DFT results

r2SCAN predicts that tetragonal HfRu2In2 [I4/mmm, no. 139] has a density of 11.45 g cm⁻³, a decomposition energy (negative if stable) of 116 meV atom⁻¹, an energy of cohesion of 5.12 eV per atom and a DOS at EF of 0.04 per eV per atom.